## CdI2-type FeI2
revPBE+D3 results
remark: D3 may have made this false; in its own antiferromagnetic order
net magnetic moment: 0.00 μB per formula unit